DFT results

| Compound | Symmetry | System | Functional | Energy relative to the unstrained structure [meV atom⁻¹] | Mean in-plane stress σ<sub>∥</sub> (positive = tensile) [GPa] |
|---|---|---|---|---|---|
| rhombohedral KNbO<sub>3</sub> | - | biaxially strained by -0.75% in the (0001) plane | LAK | 1.640 | -2.124 |
| rhombohedral InGa<sub>3</sub>O<sub>6</sub> | No. 146 | biaxially strained by -1% in the (0001) plane | PET-OMAD-S (machine-learned potential) | 2.582 | -4.086 |
| rhombohedral ZnHgSSe | No. 160 | biaxially strained by +0.5% in the (0001) plane | DFT (PBEsol) | 0.261 | 0.525 |
| trigonal Al<sub>3</sub>NP<sub>2</sub> | No. 156 | biaxially strained by -1.6% in the (11-20) plane | PET-OMat-S (machine-learned potential) | 5.442 | -3.257 |